Calculated properties

r2SCAN with HSE06's shift predicts that amorphous Sb48Ge12Te40 (remark: a learned potential made the glass; this method failed a lab check: Tauc gap, between like materials) has a calculated optical band gap (Tauc) of 0.313 eV.
r2SCAN with HSE06's shift gives non-crystalline Al–Hf–O–N (19 at.% Al, 19 at.% Hf, 53.4 at.% O and 8.7 at.% N) (remark: a learned potential made the glass) a calculated optical band gap (Tauc) of 4.576 eV and a n at 633 nm of 2.008.
r2SCAN with HSE06's shift predicts that non-crystalline Si–B–O (25.2 at.% Si, 9.8 at.% B and 65 at.% O) (remark: a learned potential made the glass) has a calculated optical band gap (Tauc) of 8.072 eV and a n at 633 nm of 1.469.
r2SCAN with HSE06's shift predicts that non-crystalline Al–Hf–O (19 at.% Al, 17.5 at.% Hf and 63.5 at.% O) (remark: a learned potential made the glass) has a calculated optical band gap (Tauc) of 5.751 eV and a n at 633 nm of 1.904.
r2SCAN with HSE06's shift predicts that amorphous Hf50La50 oxide (remark: a learned potential made the glass) has a calculated optical band gap (Tauc) of 5.408 eV and a n at 633 nm of 2.064.
r2SCAN with HSE06's shift gives non-crystalline GeSbSe (atomic ratio Ge:Sb:Se = 25:35:40) (remark: a learned potential made the glass; this method failed a lab check: Tauc gap, between like materials) a calculated optical band gap (Tauc) of 0.674 eV.
r2SCAN with HSE06's shift predicts that amorphous Ca38B37Si25 oxide (remark: a learned potential made the glass) has a calculated optical band gap (Tauc) of 6.61 eV and a n at 633 nm of 1.613.
r2SCAN with HSE06's shift predicts that non-crystalline Zr–Sc–Hf–O–N (26.6 at.% Zr, 8.3 at.% Sc, 4.8 at.% Hf, 30.8 at.% O and 29.6 at.% N) (remark: a learned potential made the glass) has a calculated optical band gap (Tauc) of 2.974 eV and a n at 633 nm of 2.572.